Simulation summary

YNiGe2 (space group R-3m) was studied in DFT-LDA, where its unit cell volume (hexagonal axes, Z = 3) equals 201.6 Å³ and its volume per atom equals 16.80 Å³.

chalcopyrite CuInS2 (space group I-42d) was studied in PET-OMat-S (machine-learned potential), where its unit cell volume (16 atoms) equals 347.6 Å³.

Within DFT (PBE), Na2PdC2 (space group P-3m1) is found to have a unit cell volume (Z = 1) of 92.26 Å³.

Within DFT (r2SCAN), Hf3Nb2O10 (space group R-3m) is found to have a unit cell volume (hexagonal axes, Z = 3) of 472.4 Å³.

CoNi3 (space group I4/mmm) was studied in DFT-LDA, where its unit cell volume equals 80.24 Å³ and its number of atoms in the cell equals 8.

Within DFT (r2SCAN), BiNi4O8 (space group R-3m) is found to have a unit cell volume (hexagonal axes, 39 atoms) of 475.4 Å³ and a volume per atom of 12.19 Å³.

Within MACE-MPA-0 (machine-learned potential), Co2Cu4AgAl (space group Pmm2) is found to have a unit cell volume of 100.9 Å³ and a number of formula units Z of 1.

Within DFT-LDA, Pb3C2Ge (space group Imm2) is found to have a unit cell volume of 247.1 Å³, a number of atoms in the cell of 12 and a volume per atom of 20.59 Å³.

Ti3NbMoSi3 (space group P4mm) was studied in hybrid DFT (HSE06), where its unit cell volume (Z = 1) equals 121.6 Å³.

CsLi6BiO6 (space group R-3m) was studied in MACE-MPA-0 (machine-learned potential), where its unit cell volume (hexagonal axes, Z = 3) equals 495.2 Å³.

ScCuGe (space group P-62m) was studied in DFT (r2SCAN), where its unit cell volume equals 144.9 Å³, its number of atoms in the cell equals 9 and its volume per atom equals 16.10 Å³.

CuInTeS (space group P1) was studied in DFT (r2SCAN), where its unit cell volume (16 atoms) equals 407.4 Å³.

CsAgCl2 (space group R-3m) was studied in DFT (r2SCAN), where its unit cell volume (hexagonal axes, Z = 3) equals 355.2 Å³.

Within r2SCAN+rVV10, RbGeH3 (space group R3m) is found to have a unit cell volume (hexagonal axes) of 303.0 Å³, a number of formula units Z of 3 and a volume per atom of 20.20 Å³.

SnO (space group Cmce) was studied in r2SCAN+rVV10, where its unit cell volume (16 atoms) equals 282.7 Å³ and its volume per atom equals 17.67 Å³.

CaSn2AsBi (space group P3m1) was studied in DFT (PBEsol), where its unit cell volume equals 150.0 Å³ and its number of atoms in the cell equals 5.